formula & space group & theory & spectral width of the indefinite-permittivity range [eV] & average interband ε₂ between 800 and 2500 nm \\
\hline
La2YCu2Ga2 & R-3m & r²SCAN & 0.00 & 43 \\
Sc5GeTe5 & C2/m & r2SCAN+rVV10 & 0.00 & 5.1 \\
Au7GaGe2 & Cmmm & r²SCAN & 0.00 & 36 \\
MgSr$_4$Zn & No. 123 & r²SCAN & 0.00 & 23 \\
BeI$_5$Y$_4$ & No. 12 & r2SCAN+rVV10 & 0.29 & 6.7 \\
Sr4Cu2Zn3 & C2/m & r²SCAN & 0.00 & 38 \\
Pd$_5$PtY$_2$ & No. 55 & r²SCAN & 0.00 & 6.6 \\
Ag$_2$CuMg$_3$ & No. 123 & r²SCAN & 0.00 & 15 \\
Nd5Co19B6 & P6/mmm & r²SCAN & 0.00 & 48 \\
FeMn$_3$ & No. 71 & r²SCAN & 0.00 & 43 \\
In$_5$La$_4$Rh$_2$ & No. 10 & r²SCAN & 0.00 & 42 \\
Ge$_3$La$_2$SnZn$_4$ & No. 115 & r²SCAN & 0.00 & 37 \\